Computed values

| Crystal | Symmetry | Functional | Result |
|---|---|---|---|
| AgSrGe | P-6m2, #187 | DFT-r2SCAN | unscreened Drude plasma energy 4.46 eV; minimum unscreened ħω_p over polarizations 3.67 eV; ħω of the lowest plasmon 2.18 eV; transparency bandwidth above the plasmon resonance 0.00 eV; fraction of incident sunlight absorbed by an opaque specimen 46 % |
| Nb2W3Mo2 | R-3m | DFT-r2SCAN | unscreened Drude plasma energy 6.60 eV; minimum unscreened ħω_p over polarizations 6.30 eV; ħω of the lowest plasmon 10.80 eV; plasmonic quality factor −ε_1/ε_2 at 633 nm 0.11; fraction of incident sunlight absorbed by an opaque specimen 35 %; luminous transmittance T_lum for a 10 nm thin film 18 % |
| AgPt3Sr2Si4 | P-4m2, #115 | DFT-r2SCAN | unscreened Drude plasma energy 4.60 eV; minimum unscreened ħω_p over polarizations 2.53 eV; ħω of the lowest plasmon 15.43 eV; plasmonic quality factor −ε_1/ε_2 at 633 nm 0.75; fraction of incident sunlight absorbed by an opaque specimen 35 %; luminous transmittance T_lum for a 10 nm thin film 39 % |
| InIrNiHf | F-43m, #216 | DFT-r2SCAN | unscreened Drude plasma energy 1.84 eV; ħω of the lowest plasmon 14.11 eV; fraction of incident sunlight absorbed by an opaque specimen 48 %; luminous transmittance T_lum for a 10 nm thin film 36 %; average interband ε₂ between 800 and 2500 nm 53 |
| BiNiSr2N | P4/mmm, #123 | DFT-r2SCAN | unscreened Drude plasma energy 4.34 eV; minimum unscreened ħω_p over polarizations 1.06 eV; ħω of the lowest plasmon 5.65 eV; onset of interband transitions 0.72 eV; fraction of incident sunlight absorbed by an opaque specimen 54 % |
| Ho2Al3Si2 | C2/m | DFT-r2SCAN | unscreened Drude plasma energy 4.38 eV; minimum unscreened ħω_p over polarizations 3.93 eV; ħω of the lowest plasmon 15.80 eV; fraction of incident sunlight absorbed by an opaque specimen 41 %; luminous transmittance T_lum for a 10 nm thin film 16 %; energy width ΔE of the hyperbolic window 0.00 eV |
| Ni3Sc3Si | C2/m, #12 | DFT-r2SCAN | unscreened Drude plasma energy 2.98 eV; minimum unscreened ħω_p over polarizations 1.83 eV; ħω of the lowest plasmon 14.51 eV; plasmonic quality factor −ε_1/ε_2 at 633 nm 0.19; fraction of incident sunlight absorbed by an opaque specimen 41 %; luminous transmittance T_lum for a 10 nm thin film 27 % |
| Pd5GeSb | P4/mmm, #123 | DFT-r2SCAN | unscreened Drude plasma energy 4.31 eV; minimum unscreened ħω_p over polarizations 4.21 eV; ħω of the lowest plasmon 19.90 eV; plasmonic quality factor −ε_1/ε_2 at 633 nm 0.27; fraction of incident sunlight absorbed by an opaque specimen 39 %; luminous transmittance T_lum for a 10 nm thin film 26 % |
| Ga4YLa2 | Immm, #71 | DFT-r2SCAN | unscreened Drude plasma energy 2.71 eV; minimum unscreened ħω_p over polarizations 1.67 eV; ħω of the lowest plasmon 12.90 eV; fraction of incident sunlight absorbed by an opaque specimen 49 %; luminous transmittance T_lum for a 10 nm thin film 25 %; energy width ΔE of the hyperbolic window 0.00 eV |
| Pd2La2Sb | P4/mbm, #127 | DFT-r2SCAN | unscreened Drude plasma energy 3.15 eV; minimum unscreened ħω_p over polarizations 2.67 eV; ħω of the lowest plasmon 11.59 eV; fraction of incident sunlight absorbed by an opaque specimen 49 %; luminous transmittance T_lum for a 10 nm thin film 34 %; energy width ΔE of the hyperbolic window 0.00 eV |
| ZnPd3Hf2 | P4mm, #99 | DFT-r2SCAN | unscreened Drude plasma energy 3.57 eV; minimum unscreened ħω_p over polarizations 2.65 eV; ħω of the lowest plasmon 11.72 eV; fraction of incident sunlight absorbed by an opaque specimen 53 %; luminous transmittance T_lum for a 10 nm thin film 29 %; energy width ΔE of the hyperbolic window 0.00 eV |
| CoTiZr | P4/nmm, #129 | DFT-r2SCAN | unscreened Drude plasma energy 4.21 eV; minimum unscreened ħω_p over polarizations 3.64 eV; ħω of the lowest plasmon 15.68 eV; fraction of incident sunlight absorbed by an opaque specimen 46 %; luminous transmittance T_lum for a 10 nm thin film 20 %; energy width ΔE of the hyperbolic window 0.00 eV |